Computed values

PBE predicts that LiSr2Be2N3 [C2/c] has a density of 3.65 g/cc, a ΔE vs. competing phases of 47 meV/atom and a cohesive energy (E_coh) of 4.30 eV atom⁻¹.